Calculated properties

- Nb4FeP in P4/mcc, No. 124: r2SCAN meta-GGA unit-cell volume (12 atoms) 189.8 Å³
- Re2Pt2Se5Te3 in P3m1: rVV10 volume of the unit cell 284.6 Å³, number of formula units Z 1, volume per atom 23.71 Å³
- RbCd2InCl6 in C2/c, No. 15: r2SCAN+rVV10 volume of the conventional unit cell 1156 Å³, number of formula units Z 4, volume per atom 28.89 Å³
- Ba4Tl3InBi4 in Cm: r2SCAN meta-GGA unit cell volume (24 atoms) 971.3 Å³, volume per atom 40.47 Å³